DFT results

When rhombohedral Cs<sub>4</sub>NaGeWO<sub>3</sub>F<sub>9</sub> (R3m) is calculated with r²SCAN, the net magnetic moment is 0.0 μB/atom.
When a (100) film of AgNiO2 (about 10 Å thick (on the ordered crystal's own axes), with Se for the outermost O) is calculated with HISS (remark: doubtful: the k-mesh, or the interpolation on it, may be too coarse), the net magnetic moment is 0.3 μB/atom.
When rocksalt UO is calculated with revPBE+D3 (remark: in its own antiferromagnetic order), the net magnetic moment is 0.0 μB/atom.
We ran r²SCAN on FeCo3Ni4 (Immm) and found that its net magnetic moment is 1.4 μB/atom.
We ran r²SCAN on cubic WRhCoCu (F-43m) (with the lattice vectors of NbRhCoCu) and found that its net magnetic moment is 0.3 μB/atom.
When RbK2CeI6 (R3) is calculated with r2SCAN+U, the net magnetic moment is 0.1 μB/atom.
When Co7Ga3 (C2/m) is calculated with HSE06, the net magnetic moment is 1.2 μB/atom.
When monoclinic Na<sub>3</sub>AgU<sub>2</sub>S<sub>6</sub> (C2/m) is calculated with r²SCAN, the net magnetic moment is 0.3 μB/atom.
When Ti8VSn2 (Immm) is calculated with r²SCAN, the net magnetic moment is 0.0 μB/atom.
When triclinic CuTa<sub>2</sub>O<sub>6</sub> (P-1) is calculated with r2SCAN+U, the net magnetic moment is 0.0 μB/atom.
We ran r²SCAN on monoclinic Cu<sub>2</sub>(AsO<sub>4</sub>)Cl (P2<sub>1</sub>/m) and found that its net magnetic moment is 0.0 μB/atom.
We ran r²SCAN on tetragonal BaGdCo<sub>2</sub>O<sub>5</sub> (P4/mmm) and found that its net magnetic moment is 0.0 μB/atom.